Calculated properties

Cs3SbSe3 (space group P213)
functional: r2SCAN+rVV10
isochoric heat capacity (50 K): 112.7 J/(mol K)
isochoric heat capacity (100 K): 149.1 J/(mol K)
isochoric heat capacity (200 K): 167.3 J/(mol K)
isochoric heat capacity (298 K): 170.8 J/(mol K)
isochoric heat capacity (600 K): 173.6 J/(mol K)
isochoric heat capacity (1000 K): 174.3 J/(mol K)

Li3AlBi2 (space group Ibam, no. 72)
functional: r2SCAN
isochoric heat capacity (50 K): 54.0 J/(mol K)
isochoric heat capacity (100 K): 91.8 J/(mol K)
isochoric heat capacity (200 K): 127.8 J/(mol K)
isochoric heat capacity (298 K): 138.6 J/(mol K)
isochoric heat capacity (600 K): 147.0 J/(mol K)
isochoric heat capacity (1000 K): 148.8 J/(mol K)